First-principles data

When conduction electrons in Ca₂O₈SnTi₂ [C2/m] is calculated with HSE06+SOC, the maximum power factor divided by relaxation time at 300 K is 15 ×10¹⁰ W/(m K² s), the maximum power factor divided by relaxation time at 600 K is 23 ×10¹⁰ W/(m K² s) and the maximum power factor divided by relaxation time at 900 K is 25 ×10¹⁰ W/(m K² s).
We ran HSE06+SOC on hole transport in As₂SSe₂ [C2/m] and found that its maximum power factor divided by relaxation time at 300 K is 11 ×10¹⁰ W/(m K² s), its maximum power factor divided by relaxation time at 600 K is 26 ×10¹⁰ W/(m K² s) and its maximum power factor divided by relaxation time at 900 K is 38 ×10¹⁰ W/(m K² s).
We ran HSE06+SOC on hole transport in Bi₂MgSr₂ [Cmc2₁] and found that its maximum power factor divided by relaxation time at 300 K is 3.7 ×10¹⁰ W/(m K² s), its maximum power factor divided by relaxation time at 600 K is 11 ×10¹⁰ W/(m K² s) and its maximum power factor divided by relaxation time at 900 K is 18 ×10¹⁰ W/(m K² s).
When hole transport in Au₂MgO₄Pt [P2/m] is calculated with r2SCAN+SOC (remark: The undoped crystal's own electrons and holes change the coefficient by 10 μV/K or more up to 10¹⁹ per cm³ at 300 K, up to 10¹⁹ at 600 K and up to 10²⁰ at 900 K, and the second set's often at heavier doping and lower temperature too. Those values hang on the gap, and on giving electrons and holes the same relaxation time. r2SCAN usually makes a gap too narrow. HSE06 gives these bands a gap of 0.75 eV), the max. power factor/τ (Seebeck magnitude ≥ 100 μV/K, T = 600 K) is 11 ×10¹⁰ W/(m K² s) and the max. power factor/τ (Seebeck magnitude ≥ 100 μV/K, T = 900 K) is 26 ×10¹⁰ W/(m K² s).
We ran HSE06+SOC on holes in α-B2O3 [P3121] (remark: The holes are so heavy that they may hop rather than move in bands, which the calculation assumes) and found that its maximum power factor divided by relaxation time at 300 K is 15 ×10¹⁰ W/(m K² s), its maximum power factor divided by relaxation time at 600 K is 18 ×10¹⁰ W/(m K² s) and its maximum power factor divided by relaxation time at 900 K is 20 ×10¹⁰ W/(m K² s).
We ran r2SCAN+U+SOC on conduction electrons in CoO₆Sr₂Ta [Fm3̄m] and found that its maximum power factor divided by relaxation time at 300 K is 38 ×10¹⁰ W/(m K² s), its maximum power factor divided by relaxation time at 600 K is 68 ×10¹⁰ W/(m K² s) and its maximum power factor divided by relaxation time at 900 K is 97 ×10¹⁰ W/(m K² s).
We ran r2SCAN+SOC on electrons in chalcopyrite MgSiP2 [I-42d] and found that its max. power factor/τ (Seebeck magnitude ≥ 100 μV/K, T = 300 K) is 2.5 ×10¹⁰ W/(m K² s), its max. power factor/τ (Seebeck magnitude ≥ 100 μV/K, T = 600 K) is 8.2 ×10¹⁰ W/(m K² s) and its max. power factor/τ (Seebeck magnitude ≥ 100 μV/K, T = 900 K) is 39 ×10¹⁰ W/(m K² s).
We ran HSE06+SOC on conduction electrons in O₄PtSn [I4₁md] and found that its max. power factor/τ (Seebeck magnitude ≥ 100 μV/K, T = 300 K) is 5.8 ×10¹⁰ W/(m K² s).
When hole transport in TaTc [Pm3̄m] is calculated with HSE06+SOC, the maximum power factor divided by relaxation time at 300 K is 0.97 ×10¹⁰ W/(m K² s), the maximum power factor divided by relaxation time at 600 K is 3.2 ×10¹⁰ W/(m K² s) and the maximum power factor divided by relaxation time at 900 K is 5.9 ×10¹⁰ W/(m K² s).
We ran r2SCAN+SOC on electrons in GeSe2 [Ibam] and found that its max. power factor/τ (Seebeck magnitude ≥ 100 μV/K, T = 900 K) is 15 ×10¹⁰ W/(m K² s).
When conduction electrons in Lu₂O₅Zr [Cmcm] is calculated with HSE06+SOC, the max. power factor/τ (Seebeck magnitude ≥ 100 μV/K, T = 300 K) is 2.9 ×10¹⁰ W/(m K² s), the max. power factor/τ (Seebeck magnitude ≥ 100 μV/K, T = 600 K) is 8.1 ×10¹⁰ W/(m K² s) and the max. power factor/τ (Seebeck magnitude ≥ 100 μV/K, T = 900 K) is 20 ×10¹⁰ W/(m K² s).
We ran HSE06+SOC on conduction electrons in BiInO₆Sr₂ [P2₁/c] and found that its maximum power factor divided by relaxation time at 300 K is 2.7 ×10¹⁰ W/(m K² s), its maximum power factor divided by relaxation time at 600 K is 7.6 ×10¹⁰ W/(m K² s) and its maximum power factor divided by relaxation time at 900 K is 14 ×10¹⁰ W/(m K² s).
We ran r2SCAN+SOC on electrons in Ag2MgSnTe4 [I-42m] (remark: The undoped crystal's own electrons and holes change the coefficient by 10 μV/K or more up to 10¹⁸ per cm³ at 600 K and up to 10¹⁹ at 900 K, and the second set's often at heavier doping and lower temperature too. Those values hang on the gap, and on giving electrons and holes the same relaxation time. r2SCAN usually makes a gap too narrow. HSE06 gives these bands a gap of 0.64 eV) and found that its max. power factor/τ (Seebeck magnitude ≥ 100 μV/K, T = 300 K) is 3.7 ×10¹⁰ W/(m K² s).
We ran hybrid DFT (HSE06) on hole transport in MgAgAs-type ErNiSb and found that its maximum power factor divided by relaxation time at 300 K is 9.0 ×10¹⁰ W/(m K² s), its maximum power factor divided by relaxation time at 600 K is 23 ×10¹⁰ W/(m K² s) and its maximum power factor divided by relaxation time at 900 K is 41 ×10¹⁰ W/(m K² s).
We ran r2SCAN+SOC on electrons in La2Si3O9 [P63/m] and found that its maximum power factor divided by relaxation time at 300 K is 4.2 ×10¹⁰ W/(m K² s), its maximum power factor divided by relaxation time at 600 K is 4.6 ×10¹⁰ W/(m K² s) and its maximum power factor divided by relaxation time at 900 K is 3.7 ×10¹⁰ W/(m K² s).
When holes in Cd4Al6O12Te [I-43m] is calculated with r2SCAN+SOC (remark: The holes are so heavy that they may hop rather than move in bands, which the calculation assumes), the maximum power factor divided by relaxation time at 300 K is 5.3 ×10¹⁰ W/(m K² s), the maximum power factor divided by relaxation time at 600 K is 3.7 ×10¹⁰ W/(m K² s) and the maximum power factor divided by relaxation time at 900 K is 2.8 ×10¹⁰ W/(m K² s).
We ran r2SCAN+SOC on conduction electrons in zircon-type thulium vanadate and found that its maximum power factor divided by relaxation time at 300 K is 4.5 ×10¹⁰ W/(m K² s), its maximum power factor divided by relaxation time at 600 K is 12 ×10¹⁰ W/(m K² s) and its maximum power factor divided by relaxation time at 900 K is 20 ×10¹⁰ W/(m K² s).
We ran r2SCAN+SOC on conduction electrons in Al₂S₂Se [I4₁md] and found that its max. power factor/τ (Seebeck magnitude ≥ 100 μV/K, T = 300 K) is 2.5 ×10¹⁰ W/(m K² s), its max. power factor/τ (Seebeck magnitude ≥ 100 μV/K, T = 600 K) is 6.9 ×10¹⁰ W/(m K² s) and its max. power factor/τ (Seebeck magnitude ≥ 100 μV/K, T = 900 K) is 15 ×10¹⁰ W/(m K² s).
We ran HSE06+SOC on electrons in Ba3Sn2O7 [I4/mmm] and found that its maximum power factor divided by relaxation time at 300 K is 2.6 ×10¹⁰ W/(m K² s), its maximum power factor divided by relaxation time at 600 K is 7.4 ×10¹⁰ W/(m K² s) and its maximum power factor divided by relaxation time at 900 K is 13 ×10¹⁰ W/(m K² s).
We ran HSE06+SOC on electrons in NaSCN·2H2O [C2/c] and found that its maximum power factor divided by relaxation time at 300 K is 4.7 ×10¹⁰ W/(m K² s), its maximum power factor divided by relaxation time at 600 K is 11 ×10¹⁰ W/(m K² s) and its maximum power factor divided by relaxation time at 900 K is 17 ×10¹⁰ W/(m K² s).
When conduction electrons in BaCaGeS₄ [P2₁/m] is calculated with r2SCAN+SOC, the maximum power factor divided by relaxation time at 300 K is 9.6 ×10¹⁰ W/(m K² s), the maximum power factor divided by relaxation time at 600 K is 24 ×10¹⁰ W/(m K² s) and the maximum power factor divided by relaxation time at 900 K is 33 ×10¹⁰ W/(m K² s).
We ran r2SCAN+SOC on conduction electrons in rubidium tetraiodozincate (Rb₂ZnI₄) [P2₁/m] and found that its maximum power factor divided by relaxation time at 300 K is 4.9 ×10¹⁰ W/(m K² s), its maximum power factor divided by relaxation time at 600 K is 12 ×10¹⁰ W/(m K² s) and its maximum power factor divided by relaxation time at 900 K is 17 ×10¹⁰ W/(m K² s).
We ran r2SCAN+SOC on electrons in RbZnBe3F9 [P-6c2] and found that its maximum power factor divided by relaxation time at 300 K is 3.2 ×10¹⁰ W/(m K² s).
When conduction electrons in Ba₃Ca₂O₁₂SrW₂ [P1] is calculated with r2SCAN+SOC, the maximum power factor divided by relaxation time at 300 K is 17 ×10¹⁰ W/(m K² s), the maximum power factor divided by relaxation time at 600 K is 33 ×10¹⁰ W/(m K² s) and the maximum power factor divided by relaxation time at 900 K is 38 ×10¹⁰ W/(m K² s).
We ran HSE06+SOC on conduction electrons in matlockite-type calcium hydride bromide and found that its maximum power factor divided by relaxation time at 300 K is 11 ×10¹⁰ W/(m K² s), its maximum power factor divided by relaxation time at 600 K is 29 ×10¹⁰ W/(m K² s) and its maximum power factor divided by relaxation time at 900 K is 51 ×10¹⁰ W/(m K² s).
When conduction electrons in strontium zinc oxide (SrZnO₂) [Pnma] is calculated with HSE06+SOC, the maximum power factor divided by relaxation time at 300 K is 2.4 ×10¹⁰ W/(m K² s), the maximum power factor divided by relaxation time at 600 K is 6.7 ×10¹⁰ W/(m K² s) and the maximum power factor divided by relaxation time at 900 K is 12 ×10¹⁰ W/(m K² s).
We ran HSE06+SOC on conduction electrons in CuInS₃Zr [Cmcm] and found that its maximum power factor divided by relaxation time at 300 K is 19 ×10¹⁰ W/(m K² s), its maximum power factor divided by relaxation time at 600 K is 38 ×10¹⁰ W/(m K² s) and its maximum power factor divided by relaxation time at 900 K is 57 ×10¹⁰ W/(m K² s).
When hole transport in AsPSnZn [I2₁2₁2₁] is calculated with r2SCAN+SOC (remark: The undoped crystal's own electrons and holes change the coefficient by 10 μV/K or more up to 10¹⁸ per cm³ at 900 K, and the second set's often at heavier doping and lower temperature too. Those values hang on the gap, and on giving electrons and holes the same relaxation time. r2SCAN usually makes a gap too narrow. HSE06 gives these bands a gap of 1.13 eV), the max. power factor/τ (Seebeck magnitude ≥ 100 μV/K, T = 300 K) is 8.8 ×10¹⁰ W/(m K² s) and the max. power factor/τ (Seebeck magnitude ≥ 100 μV/K, T = 600 K) is 36 ×10¹⁰ W/(m K² s).
We ran r2SCAN+SOC on conduction electrons in AuKS [Cmcm] and found that its max. power factor/τ (Seebeck magnitude ≥ 100 μV/K, T = 600 K) is 12 ×10¹⁰ W/(m K² s).
We ran HSE06+SOC on conduction electrons in Ba₂LaNbO₆ [C2/m] and found that its maximum power factor divided by relaxation time at 300 K is 17 ×10¹⁰ W/(m K² s), its maximum power factor divided by relaxation time at 600 K is 50 ×10¹⁰ W/(m K² s) and its maximum power factor divided by relaxation time at 900 K is 80 ×10¹⁰ W/(m K² s).
We ran HSE06+SOC on hole transport in CdCu₂GeS₂Te₂ [Fmm2] and found that its max. power factor/τ (Seebeck magnitude ≥ 100 μV/K, T = 300 K) is 11 ×10¹⁰ W/(m K² s).
When conduction electrons in zinc silicate phase III is calculated with HSE06+SOC, the maximum power factor divided by relaxation time at 300 K is 2.6 ×10¹⁰ W/(m K² s), the maximum power factor divided by relaxation time at 600 K is 7.2 ×10¹⁰ W/(m K² s) and the maximum power factor divided by relaxation time at 900 K is 13 ×10¹⁰ W/(m K² s).